Calculated properties

W₈Sb₁₆O₄₇S (P1, no. 1) by r2SCANh → calculated band gap 2.2 eV